Simulation summary

| Compound | Symmetry | Functional | Remark | Result |
|---|---|---|---|---|
| Mo3C2 | R-3c | r2SCAN | - | volume of the unit cell (hexagonal axes) 350.7 Å³; number of formula units Z 6 |
| Sc6Te8Y | Fm-3m | r2SCAN+rVV10 | - | volume of the unit cell (Z = 4) 1609 Å³; volume per atom 26.81 Å³ |
| BaO6Pb2Sr | Imm2 | PBEsol | - | volume of the unit cell 304.8 Å³; number of formula units Z 2 |
| Hf2SSe5Zr | Cm | rev-vdW-DF2 | - | volume of the unit cell (Z = 2) 441.5 Å³; volume per atom 24.53 Å³ |
| Cl2Fr3H | P-3m1 | rMS-RPBEl | - | volume of the unit cell (Z = 1) 286.2 Å³ |
| MgMnS2 | R3m | PBEsol | not the ground state | volume of the unit cell (hexagonal axes) 261.7 Å³; number of formula units Z 3; volume per atom 21.81 Å³ |
| AsBaPRu2 | I4mm | r2SCAN | - | volume of the unit cell (Z = 2) 206.9 Å³; volume per atom 20.69 Å³ |
| Cl5FNa2Tc | I4mm | SevenNet-0 (machine-learned potential) | doubtful: it relaxed to a cell whose proportions differ from the given one's by over 8% | volume of the unit cell (Z = 2) 446.0 Å³ |
| C6H11AuCl2S3 | P212121 | r2SCAN+D3(BJ) | doubtful: the cell isn't fully relaxed | volume of the unit cell 1106 Å³; number of formula units Z 4 |
| NbRu2Ta | P4/mmm | PET-OMat-S (machine-learned potential) | - | volume of the unit cell 64.69 Å³; number of formula units Z 1 |
| Sr2YO3 | Immm | r2SCAN | - | volume of the unit cell 189.0 Å³; number of formula units Z 2; volume per atom 15.75 Å³ |
| Pd2Pt | Cmcm | r2SCAN | - | volume of the unit cell 180.0 Å³; number of formula units Z 4; volume per atom 15.00 Å³ |
| BaAuZnGa2 | I-4m2 | r2SCAN+SOC | - | volume of the unit cell (10 atoms) 223.9 Å³ |
| Cd2Hg3Se5 | R-3m | r2SCAN | - | volume of the unit cell (hexagonal axes) 706.8 Å³; number of atoms in the cell 30 |
| C12H12Br12 | P-1 | LDA | - | volume of the unit cell 560.7 Å³; number of formula units Z 1 |
| Ag2Sn3 | P-3m1 | PBE+D3(BJ) | - | volume of the unit cell (5 atoms) 123.1 Å³; volume per atom 24.61 Å³ |
| FeMn | P4/mmm | r2SCAN+rVV10 | doubtful | volume of the unit cell 20.18 Å³; number of formula units Z 1; volume per atom 10.09 Å³ |
| Ba7Pt5 | C2/m | r2SCAN | - | volume of the unit cell 851.5 Å³; number of formula units Z 2; volume per atom 35.48 Å³ |
| BrCl3Li4 | Pm-3m | PET-OMAD-S (machine-learned potential) | - | volume of the unit cell 137.8 Å³; number of formula units Z 1 |
| Pd2PtSc4Zn | R-3m | MACE-MPA-0 (machine-learned potential) | - | volume of the unit cell (hexagonal axes, 24 atoms) 436.8 Å³ |
| Mg4O16SiTi5 | Cm | r2SCANh | - | volume of the unit cell 547.0 Å³; number of formula units Z 2; volume per atom 10.52 Å³ |
| Ag8Ni | I4/mmm | PBEsol | - | volume of the unit cell (18 atoms) 286.9 Å³ |
| RbZr2N3 | I4/mmm | r2SCAN | - | volume of the unit cell 192.7 Å³; number of atoms in the cell 12; volume per atom 16.06 Å³ |
| C4Nb3Ta3 | Amm2 | r2SCAN | - | volume of the unit cell (20 atoms) 241.2 Å³ |
| Ga2Li2Nb2O9 | P-3c1 | HSE06 | - | volume of the unit cell (30 atoms) 316.5 Å³; volume per atom 10.55 Å³ |
| AlInN2 | R3m | PBEsol | - | volume of the unit cell (hexagonal axes) 154.7 Å³; number of atoms in the cell 12; volume per atom 12.89 Å³ |
| Al2As3Ga2P | P3m1 | GFN1-xTB (tight binding) | - | volume of the unit cell 180.7 Å³; number of formula units Z 1; volume per atom 22.59 Å³ |
| V2NAs | P63/mmc | PET-OMAD-S (machine-learned potential) | - | volume of the unit cell 91.27 Å³; number of formula units Z 2 |
| cubic germanium telluride | Fm-3m | PBEsol | - | volume of the unit cell (Z = 4) 206.5 Å³ |
| Al6As2PSb3 | P31m | SevenNet-0+D3(BJ) (machine-learned potential) | - | volume of the unit cell (12 atoms) 301.9 Å³ |
| Hf3P4Rh4Ti | P-43m | PET-OMat-S (machine-learned potential) | - | volume of the unit cell 205.9 Å³; number of formula units Z 1 |
| wurtzite GaAs | P63mc | PBEsol+D3 | - | volume of the unit cell (Z = 2) 91.18 Å³ |